## monoclinic FeNb<sub>2</sub>Se<sub>6</sub> (space group C2/m, no. 12)
rVV10 results
mean distance from the Fe site to its 4 nearest neighbours: 2.403 Å